crystal; symmetry; functional; result
Cu2SF; R-3m; r2SCAN; "E above hull 144 meV per atom; E_coh per atom 3.62 eV per atom; DOS(E_F) 0.62 per eV per atom; bare linear specific-heat coefficient γ_b 5.84 mJ/(mol K²); density ρ 4.51 g/cm^3"
Cs3Ag2Br7; I4/mmm; r²SCAN+rVV10; "E above hull 6 meV per atom; E_coh per atom 2.84 eV per atom; DOS(E_F) 0.19 per eV per atom; bare linear specific-heat coefficient γ_b 5.3 mJ/(mol K²); density ρ 4.79 g/cm^3"
orthorhombic CaAuCdIn; Cmc2_1, no. 36; r2SCAN; "E above hull 0.0 meV per atom; E_coh per atom 2.83 eV per atom; DOS(E_F) 0.39 per eV per atom; bare linear specific-heat coefficient γ_b 3.64 mJ/(mol K²); density ρ 8.24 g/cm^3; E_form (SOC) -0.604 eV per atom"
tetragonal ScGeTe; P4/nmm, no. 129; r2SCAN; "E above hull 143 meV per atom; E_coh per atom 4.25 eV per atom; DOS(E_F) 0.48 per eV per atom; bare linear specific-heat coefficient γ_b 3.36 mJ/(mol K²); density ρ 6.09 g/cm^3; E_form (SOC) -0.858 eV per atom"
Nb2VGe2; P4/mbm; r2SCAN; "E above hull 77 meV per atom; E_coh per atom 5.49 eV per atom; DOS(E_F) 0.41 per eV per atom; bare linear specific-heat coefficient γ_b 4.80 mJ/(mol K²); density ρ 7.93 g/cm^3"
cubic V6RhGa; Pm-3, no. 200; r2SCAN; "E above hull 15 meV per atom; E_coh per atom 4.84 eV per atom; DOS(E_F) 0.99 per eV per atom; bare linear specific-heat coefficient γ_b 18.64 mJ/(mol K²); density ρ 7.43 g/cm^3"
Y6CrSb2; P-62m; r²SCAN+rVV10; "E above hull 7 meV per atom; E_coh per atom 4.59 eV per atom; DOS(E_F) 0.52 per eV per atom; bare linear specific-heat coefficient γ_b 10.98 mJ/(mol K²); density ρ 5.45 g/cm^3; E_form (SOC) -0.655 eV per atom"
tetragonal NiCu4Au3; I4/mmm, no. 139; r2SCAN; "E above hull 39 meV per atom; E_coh per atom 3.82 eV per atom; DOS(E_F) 0.30 per eV per atom; bare linear specific-heat coefficient γ_b 5.68 mJ/(mol K²); density ρ 13.75 g/cm^3; E_form (SOC) -0.021 eV per atom"
monoclinic Mg17Zn11Al; Cm, no. 8; r2SCAN; "E above hull 31 meV per atom; E_coh per atom 1.75 eV per atom; DOS(E_F) 0.37 per eV per atom; bare linear specific-heat coefficient γ_b 24.9 mJ/(mol K²); density ρ 3.63 g/cm^3"
cubic TiNi4Ir; F-43m, no. 216; r2SCAN; "E above hull 82 meV per atom; E_coh per atom 5.38 eV per atom; DOS(E_F) 0.72 per eV per atom; bare linear specific-heat coefficient γ_b 10.14 mJ/(mol K²); density ρ 11.13 g/cm^3; E_form (SOC) -0.314 eV per atom"
rhombohedral LaScZn17; R3m, no. 160; r2SCAN; "E above hull 20 meV per atom; E_coh per atom 1.98 eV per atom; DOS(E_F) 0.22 per eV per atom; bare linear specific-heat coefficient γ_b 9.9 mJ/(mol K²); density ρ 7.26 g/cm^3"
orthorhombic La2Zn3In5; Ibam, no. 72; r2SCAN; "E above hull 27 meV per atom; E_coh per atom 2.91 eV per atom; DOS(E_F) 0.27 per eV per atom; bare linear specific-heat coefficient γ_b 6.4 mJ/(mol K²); density ρ 7.31 g/cm^3"